Computed values

Sr<sub>2</sub>Si<sub>5</sub>N<sub>8</sub> (Pmn2<sub>1</sub>, #31); DFT (r2SCAN); conventional cell volume 363.6 Å³; number of formula units Z 2
B1 SrSe; DFT (r2SCAN); volume of the conventional unit cell 247.4 Å³; number of formula units Z 4; volume per atom 30.92 Å³
m-Li<sub>2</sub>ZrO<sub>3</sub>; rigid-ion Morse (force field); volume of the conventional unit cell 242.3 Å³; number of atoms in the cell 24
HfZr3Se8 (I-42m); SevenNet-0 (machine-learned potential); cell volume 570.6 Å³; number of formula units Z 2
HfZn<sub>3</sub> (R-3m, #166); DFT (r2SCAN); unit cell volume (hexagonal axes, Z = 9) 567.4 Å³; volume per atom 15.76 Å³
Cs<sub>2</sub>CuScCl<sub>6</sub> (Fm-3m, #225); r2SCAN+rVV10; conventional cell volume 1027 Å³; number of atoms in the cell 40
RbMnTe<sub>2</sub> (I-4m2, #119); DFT (PBEsol); volume of the conventional unit cell (Z = 2) 264.4 Å³; volume per atom 33.05 Å³
Co<sub>3</sub>In<sub>2</sub>P<sub>4</sub> (I4/mmm, #139); r2SCAN+rVV10; unit cell volume 258.8 Å³; number of atoms in the cell 18
Pd2CuIn (Fm-3m); SevenNet-l3i5 (machine-learned potential); cell volume V (16 atoms) 252.1 Å³
Zr4MoGe3 (I4/mcm); DFT-LDA; unit cell volume (Z = 4) 562.9 Å³
LiPuO<sub>2</sub> (P2<sub>1</sub>/c, #14); DFT (r2SCAN); cell volume V (16 atoms) 229.0 Å³
Cs<sub>2</sub>K<sub>2</sub>TiO<sub>4</sub> (I-42m, #121); r2SCAN+rVV10; unit-cell volume 461.0 Å³; number of formula units Z 2
ScInN<sub>2</sub> (Pmmn, #59); DFT (PBE); unit cell volume 98.36 Å³; number of atoms in the cell 8; volume per atom 12.30 Å³
PbSO<sub>3</sub> (R3m, #160); r2SCAN+rVV10; conventional cell volume (hexagonal axes) 230.5 Å³; number of formula units Z 3
SrO (P6<sub>3</sub>/mmc, #194); PET-OMat-S (machine-learned potential); cell volume 83.08 Å³; number of formula units Z 2
Cd2GeTe4 (I-42m); MACE-MPA-0 (machine-learned potential); volume of the conventional unit cell 513.6 Å³; number of atoms in the cell 14